Calculated properties

crystal & space group & method & atomic volume [Å³ per atom] \\
\hline
monoclinic BaPd$_2$Te$_4$ & No. 11 & PBEsol & 30.0 \\